Computed values

Within r2SCAN with HSE06 band edges, an O-site vacancy (VO) in Ba1 Ga2 O8 Si2 (C2/c) (8f position, fractional coordinates 0.25, 0.12, 0.0, synthesis conditions most favouring the defect) (remark: further charges may be stable) is found to have an energy of defect formation with the Fermi level at the gap centre of 1.45 eV.